DFT results

MnP-type iridium monosilicide [Pnma, orthorhombic] | PET-OMATPES (a learned potential that was trained on r2SCAN), at its own relaxed structure and not DFT's | cell volume V: 113.4 Å³ | number of atoms in the cell: 8
Ru2As3P [Pm, monoclinic] | LDA | cell volume V: 95.76 Å³ | number of formula units Z: 1 | volume per atom: 15.96 Å³
La3PtZn3 [Imm2, orthorhombic] | r2SCAN | cell volume V (14 atoms): 354.2 Å³ | volume per atom: 25.30 Å³
HfTi2Mo3C6 [P6_322, hexagonal] | r2SCAN | cell volume V: 251.3 Å³ | number of atoms in the cell: 24
Hg2Mg3S4Se [R3m, rhombohedral] | PW91 | cell volume V (hexagonal axes, 30 atoms): 761.5 Å³
strontium copper oxychloride [I4/mmm, tetragonal] | r2SCAN | cell volume V (14 atoms): 247.4 Å³
Zn2Mg2SSe3 [P3m1, trigonal] | PBEsol | cell volume V (8 atoms): 187.1 Å³ | volume per atom: 23.38 Å³
Mn5B6 [Cmmm] | r2SCAN | cell volume V (Z = 2): 180.8 Å³ | volume per atom: 8.220 Å³
rubidium metaborate [R-3c, rhombohedral] | MS2 | cell volume V (hexagonal axes, 72 atoms): 1160 Å³ | volume per atom: 16.11 Å³
Fe3Sn [P6_3/mmc, hexagonal] | PBEsol | cell volume V: 105.5 Å³ | number of formula units Z: 2
SnSiO4 [P222_1, orthorhombic] | r2SCAN | cell volume V: 212.5 Å³ | number of formula units Z: 2
Cd4MnSeTe4 [R3m, rhombohedral] | HSE06 (remark: not the ground state) | cell volume V (hexagonal axes): 1005 Å³ | number of formula units Z: 3 | volume per atom: 33.51 Å³
Cu2HgSnS4 [I-42m, tetragonal] | PBEsol | cell volume V (16 atoms): 335.5 Å³
In4CN2O [I-42m, tetragonal] | PBEsol | cell volume V: 254.1 Å³ | number of formula units Z: 2
HgInGa4Se8 [P-42m, tetragonal] | PBEsol | cell volume V (Z = 1): 360.5 Å³
RuNiSi4 [R-3m, rhombohedral] | MACE-MPA-0 (machine-learned potential) | cell volume V (hexagonal axes, Z = 3): 258.7 Å³
AgCoF5 [P4/m, tetragonal] | r2SCAN+U | cell volume V: 113.1 Å³ | number of formula units Z: 1
Pt5NiGe3Si [Amm2, orthorhombic] | PBE | cell volume V: 320.4 Å³ | number of formula units Z: 2
Ca5Pd [P-62m, hexagonal] | SCAN+rVV10 | cell volume V (6 atoms): 198.1 Å³
Sr2(VO)3(SeO3)5 [Pnma] | r2SCAN+U | cell volume V: 1631 Å³ | number of atoms in the cell: 112
YAgCd2Te4 [P3m1, trigonal] | r2SCAN+rVV10 | cell volume V (Z = 1): 263.7 Å³
Ni6In5Sn [R32, rhombohedral] | PBEsol | cell volume V (hexagonal axes, Z = 3): 611.6 Å³ | volume per atom: 16.99 Å³
MgPd2Pb2 [P-3m1, trigonal] | r2SCAN | cell volume V: 107.8 Å³ | number of atoms in the cell: 5
MgZnPbVO6 [R3, rhombohedral] | PET-OMat-S (machine-learned potential) | cell volume V (hexagonal axes): 365.7 Å³ | number of atoms in the cell: 30
SrGeTeO6 [P312] | PBE | cell volume V: 126.0 Å³ | number of formula units Z: 1
La4AgHgCu2Sb8 [I-42m, tetragonal] | PBE | cell volume V (Z = 2): 844.6 Å³
RhPS [P2_13, cubic] | r2SCAN | cell volume V (12 atoms): 181.5 Å³ | volume per atom: 15.12 Å³
InNi2BiSb2 [R3m] | PBE | cell volume V (hexagonal axes): 403.6 Å³ | number of atoms in the cell: 18
Hf2PtPd [Cmmm] | r2SCAN | cell volume V (8 atoms): 144.2 Å³
CrV2O5 [Cc, monoclinic] | r2SCAN+U | cell volume V: 325.1 Å³ | number of atoms in the cell: 32
C49 zirconium disilicide | PET-OMat-S (machine-learned potential) | cell volume V (12 atoms): 202.1 Å³
Pd3Sn4 [C2/m, monoclinic] | r2SCAN | cell volume V: 288.3 Å³ | number of formula units Z: 2